First-principles data

Crystal, Symmetry, Theory, Result, observed
Hf8CN4, R-3m, DFT-r2SCAN, distance to the convex hull 59 meV atom⁻¹; E_coh 7.34 eV/atom; Fermi-level density of states 0.45 per eV per atom; unenhanced Sommerfeld coefficient γ 13.9 mJ/(mol K²); crystal density 13.26 g/cm³; spin-orbit-corrected formation energy per atom -1.367 eV/atom, -
Sr8As5P, I-4, r2SCAN+rVV10, distance to the convex hull 49 meV atom⁻¹; E_coh 3.76 eV/atom; Fermi-level density of states 0.88 per eV per atom; unenhanced Sommerfeld coefficient γ 29.1 mJ/(mol K²); crystal density 4.45 g/cm³, -
InPd2Ti2, P42/mnm, DFT-r2SCAN, distance to the convex hull 0.0 meV atom⁻¹; E_coh 4.54 eV/atom; Fermi-level density of states 0.67 per eV per atom; unenhanced Sommerfeld coefficient γ 7.95 mJ/(mol K²); crystal density 8.30 g/cm³, -
Pt3Rh8, C2/m, DFT-r2SCAN, distance to the convex hull 0.0 meV atom⁻¹; E_coh 5.53 eV/atom; Fermi-level density of states 1.37 per eV per atom; unenhanced Sommerfeld coefficient γ 35.5 mJ/(mol K²); crystal density 15.04 g/cm³; spin-orbit-corrected formation energy per atom -0.030 eV/atom, -
ZnAu8Ge2, C2/m, DFT-r2SCAN, distance to the convex hull 85 meV atom⁻¹; E_coh 3.30 eV/atom; Fermi-level density of states 0.28 per eV per atom; unenhanced Sommerfeld coefficient γ 7.3 mJ/(mol K²); crystal density 14.4 g/cm³; spin-orbit-corrected formation energy per atom 0.027 eV/atom, -
Mg2Ni2Ga, Immm, DFT-r2SCAN, distance to the convex hull 49 meV atom⁻¹; E_coh 3.39 eV/atom; Fermi-level density of states 0.44 per eV per atom; unenhanced Sommerfeld coefficient γ 5.20 mJ/(mol K²); crystal density 5.19 g/cm³, -
InAuMgLa, F-43m, DFT-r2SCAN, distance to the convex hull 98 meV atom⁻¹; E_coh 3.47 eV/atom; Fermi-level density of states 0.37 per eV per atom; unenhanced Sommerfeld coefficient γ 3.52 mJ/(mol K²); crystal density 8.03 g/cm³; spin-orbit-corrected formation energy per atom -0.609 eV/atom, -
AlCuNi3Y, P2/m, DFT-r2SCAN, distance to the convex hull 8 meV atom⁻¹; E_coh 4.71 eV/atom; Fermi-level density of states 0.60 per eV per atom; unenhanced Sommerfeld coefficient γ 8.46 mJ/(mol K²); crystal density 6.96 g/cm³, -
Mn2Ni4Zn2C, I4/mmm, DFT-r2SCAN, distance to the convex hull 83 meV atom⁻¹; E_coh 4.12 eV/atom; Fermi-level density of states 0.20 per eV per atom; unenhanced Sommerfeld coefficient γ 4.14 mJ/(mol K²); crystal density 7.94 g/cm³, -
Mg3Pd2AuGa3, P-62m, DFT-r2SCAN, distance to the convex hull 47 meV atom⁻¹; E_coh 3.32 eV/atom; Fermi-level density of states 0.29 per eV per atom; unenhanced Sommerfeld coefficient γ 6.21 mJ/(mol K²); crystal density 7.61 g/cm³; spin-orbit-corrected formation energy per atom -0.513 eV/atom, -
K2AcRhO5, Immm, DFT-r2SCAN, distance to the convex hull 18 meV atom⁻¹; E_coh 4.67 eV/atom; Fermi-level density of states 0.14 per eV per atom; unenhanced Sommerfeld coefficient γ 2.97 mJ/(mol K²); crystal density 5.87 g/cm³; spin-orbit-corrected formation energy per atom -1.904 eV/atom, -
Zr2Te3, C2/m, r2SCAN+rVV10, distance to the convex hull 45 meV atom⁻¹; E_coh 4.93 eV/atom; Fermi-level density of states 0.54 per eV per atom; unenhanced Sommerfeld coefficient γ 6.40 mJ/(mol K²); crystal density 6.67 g/cm³; spin-orbit-corrected formation energy per atom -1.026 eV/atom, -
FeCu3Se4, P-43m, DFT-r2SCAN, distance to the convex hull 3 meV atom⁻¹; E_coh 3.60 eV/atom; Fermi-level density of states 0.38 per eV per atom; unenhanced Sommerfeld coefficient γ 7.20 mJ/(mol K²); crystal density 5.53 g/cm³, -
GaLa2Ca, Cmcm, DFT-r2SCAN, distance to the convex hull 100 meV atom⁻¹; E_coh 3.48 eV/atom; Fermi-level density of states 0.88 per eV per atom; unenhanced Sommerfeld coefficient γ 8.24 mJ/(mol K²); crystal density 4.73 g/cm³, -
Ga7Pt4Ca3, C2/m, DFT-r2SCAN, distance to the convex hull 41 meV atom⁻¹; E_coh 4.32 eV/atom; Fermi-level density of states 0.34 per eV per atom; unenhanced Sommerfeld coefficient γ 11.1 mJ/(mol K²); crystal density 8.91 g/cm³; spin-orbit-corrected formation energy per atom -0.811 eV/atom, -
AgBiO3, C2/m, DFT-r2SCAN, distance to the convex hull 60 meV atom⁻¹; E_coh 3.40 eV/atom; Fermi-level density of states 0.08 per eV per atom; unenhanced Sommerfeld coefficient γ 0.90 mJ/(mol K²); crystal density 7.92 g/cm³; spin-orbit-corrected formation energy per atom -0.570 eV/atom, "AgBiO3 (ilmenite-type, R-3): density = 8.18 g/cm³ (296 K, from unit cell, neutron powder diffraction)"
Ta2VSb, Ama2, DFT-r2SCAN, distance to the convex hull 34 meV atom⁻¹; E_coh 5.95 eV/atom; Fermi-level density of states 0.36 per eV per atom; unenhanced Sommerfeld coefficient γ 3.36 mJ/(mol K²); crystal density 12.88 g/cm³; spin-orbit-corrected formation energy per atom -0.171 eV/atom, -
PdDyGe, Pmmn, DFT-r2SCAN, distance to the convex hull 0.0 meV atom⁻¹; Fermi-level density of states 0.31 per eV per atom; unenhanced Sommerfeld coefficient γ 2.19 mJ/(mol K²); crystal density 9.81 g/cm³, -
Ag5Th, F-43m, DFT-r2SCAN, distance to the convex hull 20 meV atom⁻¹; E_coh 3.47 eV/atom; Fermi-level density of states 0.62 per eV per atom; unenhanced Sommerfeld coefficient γ 8.76 mJ/(mol K²); crystal density 10.67 g/cm³; spin-orbit-corrected formation energy per atom -0.091 eV/atom, -
ZrFe6Sn6, P6/mmm, DFT-r2SCAN, distance to the convex hull 59 meV atom⁻¹; E_coh 4.14 eV/atom; Fermi-level density of states 0.23 per eV per atom; unenhanced Sommerfeld coefficient γ 7.0 mJ/(mol K²); crystal density 8.50 g/cm³; spin-orbit-corrected formation energy per atom -0.040 eV/atom, -
TiIn3Y3Te8, R-3m, r2SCAN+rVV10, distance to the convex hull 60 meV atom⁻¹; E_coh 4.11 eV/atom; Fermi-level density of states 0.13 per eV per atom; unenhanced Sommerfeld coefficient γ 4.5 mJ/(mol K²); crystal density 5.61 g/cm³; spin-orbit-corrected formation energy per atom -1.037 eV/atom, -
Sn3Ni4Ca4, Cmcm, DFT-r2SCAN, distance to the convex hull 22 meV atom⁻¹; E_coh 3.80 eV/atom; Fermi-level density of states 0.49 per eV per atom; unenhanced Sommerfeld coefficient γ 12.6 mJ/(mol K²); crystal density 5.16 g/cm³; spin-orbit-corrected formation energy per atom -0.461 eV/atom, -
Au7Zn5, C2/m, DFT-r2SCAN, distance to the convex hull 32 meV atom⁻¹; E_coh 2.78 eV/atom; Fermi-level density of states 0.25 per eV per atom; unenhanced Sommerfeld coefficient γ 7.1 mJ/(mol K²); crystal density 14.55 g/cm³; spin-orbit-corrected formation energy per atom -0.181 eV/atom, -
Rh2CaGeP, I4mm, DFT-r2SCAN, distance to the convex hull 0.0 meV atom⁻¹; E_coh 5.03 eV/atom; Fermi-level density of states 0.49 per eV per atom; unenhanced Sommerfeld coefficient γ 5.80 mJ/(mol K²); crystal density 6.93 g/cm³, -